First-principles data

| formula | space group | functional | Ga 4p electron count per atom (filled states) | band center ε_4p − EF of occupied Ga states [eV] |
|---|---|---|---|---|
| Ga6ZnRh5 | Immm | DFT-r2SCAN | 2.1 | -4.75 |